First-principles data

zirconium diselenide (ZrSe2) (P21/c, #14) was studied in GFN1-xTB (tight binding), where its cell volume equals 279.4 Å³ and its number of atoms in the cell equals 12.
Within PBEsol, Cd2MgTe3 (P3m1, #156) is found to have a volume of the unit cell of 203.6 Å³, a number of formula units Z of 1 and a volume per atom of 33.94 Å³.
Within r²SCAN+U, Ca4Hg3Fe2O10 (R-3m) is found to have a conventional cell volume (hexagonal axes, Z = 3) of 873.8 Å³ and a volume per atom of 15.33 Å³.
CGaV2 (P63/mmc, #194) was studied in PET-OMat-S (machine-learned potential), where its unit cell volume equals 96.03 Å³, its number of formula units Z equals 2 and its volume per atom equals 12.00 Å³.